Task: estimate the r2SCAN + SOC result for Rb2GaBS4 in Fddd, #70.
Answer: r2SCAN gap with the coupling 3.21 eV